{"formula": "Hf2TaN", "sg": "Cmmm", "xc": "HSE06", "remark": "without LO-TO splitting", "top zone-centre optical mode [cm-1]": 679}
{"formula": "C4H12Cl2FeO4", "sg": "P21/c, #14", "xc": "r2SCAN+rVV10 shifted to the HSE06 gap", "static index of refraction (electronic only)": 1.57, "ε∞": 2.45, "optical constant n at 589 nm": 1.58, "Δn (long-wavelength limit)": 0.069, "optical birefringence at 589 nm": 0.072, "Abbe number Vd": 75}